Simulation summary

tetragonal BaO6PbTi2 in P4mm, superlattice with 2/2 periodicity by DD-PBE0 => E_onset (α = 10 μm⁻¹) 4.236 eV, reflectivity R(λ = 589 nm) 17.67 %, refractive index n (λ = 589 nm) 2.451, optical constant k at λ = 589 nm 0.000, refractive index n (λ = 193 nm) 2.197, optical constant k at λ = 193 nm 1.156